crystal & space group & case & theory & remark & result \\
\hline
α-Al$_2$O$_3$ & - & evaluated at temperature T = 600 K & DFT-r2SCAN & - & lattice thermal conductivity 16 W/(m K); isotopically pure lattice thermal conductivity 16 W/(m K); lattice thermal conductivity in 100 nm grains 12 W/(m K); lattice thermal diffusivity 3.6 mm²/s; isochoric heat capacity 4.29 MJ/(m³ K); heat capacity weighted anharmonic linewidth percent of frequency 1.8 \\
tetragonal RhIrIn$_4$ & P4/mmm, tetragonal & - & DFT-r2SCAN & - & colour CIELAB (L*) 66; colour CIELAB (a*) 4; colour CIELAB (b*) 5; colour CIELAB (C*) 7 \\
monoclinic SnSi$_2$O$_6$ & C2/c, monoclinic & - & DFT-r2SCAN & - & density 4.12 g/cm³; energy above competing phases 52 meV/atom; cohesive energy 5.88 eV/atom \\
cubic Ti$_3$AlC & Pm-3m, cubic & - & DFT-r2SCAN & has imaginary modes; without LO-TO splitting & highest zone-center phonon frequency 692 cm-1 \\